Compound  Symmetry  Functional  Remark  Result
ZrPdZn  Cmcm  r2SCAN meta-GGA  -  unit cell volume 207.0 Å³; number of formula units Z 4
BiSbSe3  R3m  PET-OMat-S+D3(BJ) (machine-learned potential)  -  unit cell volume (hexagonal axes, 15 atoms) 410.5 Å³; volume per atom 27.37 Å³
hexagonal ZrNi2Sn  P6_3/mmc, no. 194  r2SCAN+rVV10  -  unit cell volume 125.5 Å³; number of formula units Z 2; volume per atom 15.69 Å³
orthorhombic TiIrO4  Cmmm, no. 65  MACE-MPA-0 (machine-learned potential)  -  unit cell volume (12 atoms) 133.1 Å³
monoclinic Rb2KInI4  P2/m, no. 10  DFT (PBEsol)  -  unit cell volume 359.1 Å³; number of atoms in the cell 8
tetragonal LiBrF4  I-4, no. 82  DFT (PBEsol)  doubtful  unit cell volume (Z = 2) 194.4 Å³
tetragonal YNbAsO  P4/nmm, no. 129  SevenNet-0 (machine-learned potential)  -  unit cell volume 144.1 Å³; number of atoms in the cell 8
orthorhombic Cu2SiO3  Cmc2_1, no. 36  r2SCAN meta-GGA  -  unit cell volume (Z = 4) 286.3 Å³
tetragonal SrLa2Ag  P4mm, no. 99  r2SCAN meta-GGA  -  unit cell volume (4 atoms) 140.7 Å³
rhombohedral Si2Cl  R-3m, no. 166  r2SCAN+rVV10  -  unit cell volume (hexagonal axes, Z = 6) 416.2 Å³
zinc-blende HgSe  F-43m  DFT (PBE)  -  unit cell volume (8 atoms) 245.3 Å³
Nb2O2F3  C2/c  PET-MAD-S 1.6 (machine-learned potential)  -  unit cell volume 360.6 Å³; number of formula units Z 4
cubic CoPd  Pm-3m, no. 221  EAM (force field)  -  unit cell volume (2 atoms) 26.15 Å³
anti-La2O3-type Mg3N2  -  BLYP  -  unit cell volume 59.80 Å³; number of atoms in the cell 5
hcp Pd  P6_3/mmc, no. 194  PET-OMat-S (machine-learned potential)  -  unit cell volume (2 atoms) 30.77 Å³
rhombohedral K2SrSnCl6  R3, no. 146  r2SCAN+rVV10  -  unit cell volume (hexagonal axes) 953.7 Å³; number of formula units Z 3